AlMg2Si2 (No. 71), uniaxial ε_[010] = +1.6%, ε_⊥ = 0; v2-sregTM; density of states within about 0.2 eV of the Fermi level: 0.352 states/eV per atom
interface of MgS0.375Se0.3125Te0.3125 with MgSe0.9375Te0.0625 on MgSe0.9375Te0.0625(001); HSE06 + SOC; electron barrier from the first layer into the second: -0.137 eV; hole barrier from the first layer into the second: 0.326 eV; calculated first layer's gap: 3.025 eV; calculated second layer's gap: 3.214 eV
Sn7Cu2Ba3 (No. 65); r2SCAN; interband ε2 (0.5 eV): 87; interband ε2 (0.75 eV): 55; interband ε2 (1 eV): 36; interband ε2 (1.25 eV): 29; interband ε2 (1.5 eV): 23; interband ε2 (2 eV): 16
Zn2HgBiI3 (Pm); PBEsol; calculated band gap: 0.0 eV
Al3PtY (No. 107); r2SCAN; permittivity at 633 nm (ε1): -3.0; permittivity at 633 nm (ε2): 22
CaRu2SiC (Cmcm); r2SCAN; shear modulus: 62.7 GPa; Young's modulus: 167 GPa; Poisson ratio: 0.33; density: 6.21 g/cm³; hydrostatic bulk modulus: 164 GPa; universal anisotropy index: 0.79
MnMg2Te3 (010) surface (No. 9), MgMnTe2-terminated, with MgMnTe2 beneath, from the bulk band edges; HSE06; surface electron affinity: 3.1 eV
GaPtRuFe (No. 216); r2SCAN; shear modulus: 69.1 GPa; Young's modulus: 188 GPa; Poisson ratio: 0.36; density: 12.7 g/cm³; hydrostatic bulk modulus: 220 GPa; universal anisotropy index: 3.1
Sn4Au3PtBa2 (No. 115); r2SCAN; permittivity at 633 nm (ε1): -6.4; permittivity at 633 nm (ε2): 16
Bi2S3 (No. 167); r²SCAN+rVV10 and r²SCAN; strongest infrared line: 136 cm-1; strongest infrared line's intensity: 2803 km/mol; total infrared intensity: 5684 km/mol; highest polar longitudinal frequency: 275 cm-1
Zn2Ba2I (No. 166); r²SCAN+rVV10; electrons per atom (filled shells, Ba 5p): 6.0; band centre from the Fermi level (filled shells, Ba 5p): -14.39 eV; electrons per atom (filled shells, Zn 3d): 10; band centre from the Fermi level (filled shells, Zn 3d): -7.16 eV; electrons per atom (filled shells, I 5p): 5.8; band centre from the Fermi level (filled shells, I 5p): -4.86 eV
SrSiVBiO8 (P3); r2SCAN (remark: doubtful: the cell is unstable against strain in DFT); shear modulus (Hill average): 26.35 GPa; Young's modulus (Hill average): 67.58 GPa; Poisson's ratio (Hill average): 0.282; longitudinal speed of sound in a polycrystal: 4.075 km/s; transverse speed of sound in a polycrystal: 2.244 km/s; elastic Debye temperature: 314.1 K